First-principles data

crystal & space group & method & result \\
\hline
Sr$_{2}$RhCdN & P4/mmm, No. 123 & DFT-r2SCAN & conventional cell volume 114.4 Å³; number of formula units Z 1 \\
GeAs$_{2}$Se$_{4}$ & Cm, No. 8 & rev-vdW-DF2 & conventional cell volume 321.9 Å³; number of atoms in the cell 14; volume per atom 22.99 Å³ \\
BaRh2Sb2 & I4/mmm & DFT-HSE06 & conventional cell volume (10 atoms) 245.3 Å³ \\
Nb3S2 & I4/mmm & r2SCAN+rVV10 & conventional cell volume (10 atoms) 172.3 Å³ \\
Cr$_{3}$B$_{4}$ & Immm, No. 71 & MS2 & conventional cell volume (Z = 2) 109.3 Å³ \\
BaAu$_{2}$ & P6/mmm, No. 191 & SCAN & conventional cell volume 84.83 Å³; number of atoms in the cell 3 \\
ScTi$_{2}$Ru$_{3}$ & P4/mmm, No. 123 & r2SCAN+SOC & conventional cell volume 90.17 Å³; number of formula units Z 1 \\
Zr$_{15}$O$_{29}$(TeO$_{3}$) & P1, No. 1 & DFT-r2SCAN & conventional cell volume (Z = 1) 573.1 Å³; volume per atom 11.94 Å³ \\
Ag$_{3}$BiS$_{3}$ & R3c, No. 161 & DFT-r2SCAN & conventional cell volume (hexagonal axes, Z = 6) 958.4 Å³; volume per atom 22.82 Å³ \\
IrPdGe4 & P4/mmm & DFT-PBEsol & conventional cell volume (6 atoms) 104.3 Å³; volume per atom 17.38 Å³ \\
CuCl2 & P-3m1 & DFT (LDA) & conventional cell volume 55.01 Å³; number of atoms in the cell 3 \\
Al$_{3}$P$_{2}$Sb & P3m1, No. 156 & PET-MAD-S 1.6 (machine-learned potential) & conventional cell volume (6 atoms) 139.6 Å³; volume per atom 23.27 Å³ \\